| Formula | Space group | Theory | ΔE_f [eV/atom] |
|---|---|---|---|
| HgB2C8N8 | P-3m1 | rev-vdW-DF2 | 0.34 |
| hexagonal V2AlB6 | P6/mmm | DFT-r2SCAN | -0.51 |
| L10 NbIr | - | vdW-DF-cx | -0.54 |
| hexagonal Mn3Sn | P63/mmc | DFT-r2SCAN | -0.04 |